monoclinic HgNb2O6 (C2/m, monoclinic) / DFT-r2SCAN / electrons per atom (filled shells, Hg 5d): 9.8 / band centre from the valence band top (filled shells, Hg 5d): -4.95 eV / electrons per atom (filled shells, Nb 4d): 2.5 / band centre from the valence band top (filled shells, Nb 4d): -4.05 eV / electrons per atom (filled shells, O 2p): 4.9 / band centre from the valence band top (filled shells, O 2p): -2.94 eV
orthorhombic Hf4PdC2 (Cmcm, orthorhombic) / DFT-r2SCAN / states at Fermi level with spin-orbit coupling: 0.42 per eV per atom
tetragonal La2Rh4Sn3Sb (P-4m2, tetragonal) / DFT-r2SCAN / elastic constant (C11): 167 GPa / elastic constant (C12): 80.5 GPa / elastic constant (C13): 108 GPa / elastic constant (C33): 157 GPa / elastic constant (C44): 37.0 GPa / elastic constant (C66): 29.0 GPa
cubic Fe2CoAl (F-43m, cubic) / PET-OMat-S (machine-learned potential) (remark: without LO-TO splitting) / highest zone-center phonon frequency: 356 cm-1
tetragonal AlTaO4 (I41md, tetragonal) / DFT-HSE06 / calculated band gap: 4.31 eV
cubic ZrMo2(100) on a tetragonal tantalum arsenide (001) substrate / r²SCAN+rVV10 / shortest distance across: 2.55 Å
Na3Cd2TcO6 (C2/m) / DFT-r2SCAN / net magnetic moment: 0.00 μB/atom
tetragonal Rb4CdV5O15Cl (P4, tetragonal) / DFT-r2SCAN / mean Bader basin volume (Rb): 26.8 Å³ / mean Bader basin volume (Cd): 15.3 Å³ / mean Bader basin volume (V): 7.8 Å³ / mean Bader basin volume (O): 18.2 Å³ / mean Bader basin volume (Cl): 31.5 Å³
monoclinic Sb3Se4 (C2/m, monoclinic) / r²SCAN+rVV10 / permittivity at 633 nm (ε1): 13 / permittivity at 633 nm (ε2): 24
orthorhombic BaMgF4 (Cmcm, orthorhombic) / DFT-r2SCAN (remark: has imaginary modes) / most imaginary phonon frequency: -72 cm-1 / highest phonon frequency: 611 cm-1 / highest longitudinal phonon frequency at gamma: 611 cm-1
orthorhombic LaInO3 (Pnma) / DFT-HSE06 / calculated band gap: 4.35 eV
rhombohedral Na3VO3Se (R3c, rhombohedral) / DFT-r2SCAN / hole mass (in the ab plane): 32 m_e / hole mass (along c): 2.0 m_e